Simulation summary

Compound, Symmetry, Functional, Remark, Result
indium(III) borate, "C2/c, no. 15", r2SCAN, -, total magnetic moment per formula unit 0.00 μB
Na4Mn4PAs3, "Pmm2, no. 25", PBEsol, another spin order may be lower, net moment 6.29 μB/formula unit
KBaZnFeO4, "P-1, no. 2", r2SCAN, -, net magnetic moment 0.00 μB per formula unit
Ca2Ni21B6 (calcium nickel boride), "Fm-3m, no. 225", PBE, -, net magnetic moment 0.00 μB/formula unit
Hf3ZrO8 (hafnium zirconium oxide), "P-42m, no. 111", PBEsol, -, total spin moment 0.00 μB per formula unit
rubidium hexachlorotechnetate, "Fm-3m, no. 225", r²SCAN+rVV10, -, magnetic moment 0.00 μB/formula unit
cesium pentatitanate, "C2/m, no. 12", r2SCAN, -, total spin moment 0.00 μB/formula unit
YPd4Cu6Au2 intermetallic, "Cm, no. 8", r2SCAN, -, net magnetic moment 0.00 μB per formula unit
ZrNiGe (zirconium nickel germanide), "Pnma, no. 62", r2SCAN, -, magnetic moment 0.00 μB/formula unit
Ba3NiO4 (barium nickel oxide), "R-3c, no. 167", SOGGA11-X, -, total magnetic moment 2.0 μB per formula unit
Li4Ba3Ge2N6, "C2/m, no. 12", r²SCANh, -, magnetic moment 0.00 μB/formula unit
TiVO4 (titanium vanadium oxide), "I-4m2, no. 119", LDA, -, magnetic moment per formula unit 0.84 μB